Q: What does r2SCAN+rVV10 give for AlBa2S4 (P-1)?
A: The energy above the ground-state hull is 0.0 meV/atom, the energy of cohesion is 4.90 eV per atom and the crystallographic density D_x is 3.78 g/cm³.

Q: What does r²SCAN give for Rb2SrTe2O6 (R-3m)?
A: The energy above the ground-state hull is 22 meV/atom, the energy of cohesion is 4.08 eV per atom, the crystallographic density D_x is 4.46 g/cm³ and the E_form (SOC) is -1.805 eV per atom.

Q: What does r²SCAN give for CrFe2K2Se4 (C2/m)?
A: The energy above the ground-state hull is 41 meV/atom, the energy of cohesion is 3.61 eV per atom and the crystallographic density D_x is 4.38 g/cm³.

Q: What does r2SCAN+rVV10 give for CaGe3Br8 (R-3m)?
A: The energy above the ground-state hull is 14 meV/atom, the energy of cohesion is 3.17 eV per atom and the crystallographic density D_x is 4.14 g/cm³.

Q: What does r2SCAN+U give for CoZnGe2O6 (P-1)?
A: The energy above the ground-state hull is 38 meV/atom and the crystallographic density D_x is 5.43 g/cm³.

Task: estimate the r²SCAN result for Na3AsSO3·7H2O (P21).
Answer: energy above the ground-state hull 0.0 meV/atom, energy of cohesion 3.64 eV per atom and crystallographic density D_x 2.00 g/cm³

Task: estimate the r2SCAN+rVV10 result for ZrSeS (Pmn21).
Answer: energy above the ground-state hull 5 meV/atom, energy of cohesion 5.60 eV per atom and crystallographic density D_x 4.54 g/cm³

Q: What does r²SCAN give for Ga3KRb2F12 (R-3m)?
A: The energy above the ground-state hull is 5 meV/atom, the energy of cohesion is 4.21 eV per atom and the crystallographic density D_x is 3.90 g/cm³.

Q: What does r2SCAN+rVV10 give for HgMg2Te3 (Cc)?
A: The energy above the ground-state hull is 12 meV/atom, the energy of cohesion is 2.71 eV per atom, the crystallographic density D_x is 5.17 g/cm³ and the E_form (SOC) is -0.727 eV per atom.

Task: estimate the r2SCAN+U result for Ta6Fe2Ba3O21 (C2/c).
Answer: energy above the ground-state hull 17 meV/atom, crystallographic density D_x 7.47 g/cm³ and E_form (SOC) -3.100 eV per atom

Q: What does r²SCAN give for TlPd2F5 (Imma)?
A: The energy above the ground-state hull is 11 meV/atom, the energy of cohesion is 3.40 eV per atom, the crystallographic density D_x is 6.59 g/cm³ and the E_form (SOC) is -1.543 eV per atom.

Task: estimate the r²SCAN result for ordered KCd0.5Zn0.5F3 (Fm-3m).
Answer: energy above the ground-state hull 10 meV/atom, energy of cohesion 3.71 eV per atom and crystallographic density D_x 4.11 g/cm³

Q: What does r²SCAN give for HfPdKF7 (Pnna)?
A: The energy above the ground-state hull is 16 meV/atom, the energy of cohesion is 4.86 eV per atom, the crystallographic density D_x is 5.29 g/cm³ and the E_form (SOC) is -3.110 eV per atom.

Task: estimate the r²SCAN result for Ga2MgBa2 (Immm).
Answer: energy above the ground-state hull 63 meV/atom, energy of cohesion 2.65 eV per atom and crystallographic density D_x 4.33 g/cm³

Q: What does r2SCAN+rVV10 give for C9H14Br2N4 (P21/m)?
A: The energy above the ground-state hull is 217 meV/atom, the energy of cohesion is 4.42 eV per atom and the crystallographic density D_x is 1.89 g/cm³.

Q: What does r2SCAN+rVV10 give for ordered Cs1.5K0.5Se (P-4m2)?
A: The energy above the ground-state hull is 54 meV/atom, the energy of cohesion is 2.72 eV per atom and the crystallographic density D_x is 3.59 g/cm³.

Q: What does r2SCAN+rVV10 give for C10H14N2O8P2Zn2 (P21/c)?
A: The energy above the ground-state hull is 185 meV/atom, the energy of cohesion is 4.73 eV per atom and the crystallographic density D_x is 2.07 g/cm³.

Task: estimate the r2SCAN+U result for FrMnF3 (Pm-3m).
Answer: energy above the ground-state hull 19 meV/atom, crystallographic density D_x 6.60 g/cm³ and E_form (SOC) -2.955 eV per atom

Task: estimate the r2SCAN+rVV10 result for TcTlKCl6 (P-31c).
Answer: energy above the ground-state hull 91 meV/atom, energy of cohesion 3.36 eV per atom, crystallographic density D_x 3.43 g/cm³ and E_form (SOC) -1.362 eV per atom

Q: What does r2SCAN+rVV10 give for VRaRbS4 (P21/m)?
A: The energy above the ground-state hull is 0.0 meV/atom, the energy of cohesion is 4.42 eV per atom, the crystallographic density D_x is 3.99 g/cm³ and the E_form (SOC) is -1.595 eV per atom.

Task: estimate the r²SCAN result for Na2ZnSi2O6 (C2/c).
Answer: energy above the ground-state hull 13 meV/atom, energy of cohesion 5.26 eV per atom and crystallographic density D_x 3.03 g/cm³
Experiment gives Na2ZnSi2O6 (zinc chkalovite, Fdd2) a density of 3.1 g/cm³.

Task: estimate the r2SCAN+U result for VCr2LiO6 (R3).
Answer: energy above the ground-state hull 56 meV/atom and crystallographic density D_x 4.46 g/cm³

Q: What does r2SCAN+rVV10 give for SnSc3Na3Se8 (R-3m)?
A: The energy above the ground-state hull is 18 meV/atom, the energy of cohesion is 4.29 eV per atom, the crystallographic density D_x is 4.38 g/cm³ and the E_form (SOC) is -1.547 eV per atom.

Task: estimate the r2SCAN+rVV10 result for ordered AlSb0.5P0.5 (P-4m2).
Answer: energy above the ground-state hull 75 meV/atom, energy of cohesion 3.87 eV per atom, crystallographic density D_x 3.50 g/cm³ and E_form (SOC) -0.408 eV per atom